Formula; Space group; Method; Result
Cd4SSe2Te; P4/mmm; DFT-r2SCAN; "unit cell volume 189.9 Å³; number of formula units Z 1"
Y2PtAg; P4/mmm; DFT-r2SCAN; "unit cell volume (4 atoms) 89.66 Å³; volume per atom 22.42 Å³"